Simulation summary

BaSrAsSbO6 (space group Cm)
functional: r²SCAN
unit cell volume (Z = 2): 288.0 Å³

MoSi2N4 (space group P6_3/mmc)
functional: r2SCAN+rVV10
unit cell volume: 142.4 Å³
number of atoms in the cell: 14

Ba3NiSb2O9 (space group P6_3mc)
functional: GGA-PBE
unit cell volume: 432.0 Å³
number of atoms in the cell: 30
volume per atom: 14.40 Å³

ordered Mg0.125Cd0.875S0.125Se0.875 (space group P3m1)
functional: PET-OMAD-S+D3(BJ) (machine-learned potential)
unit cell volume (16 atoms): 425.5 Å³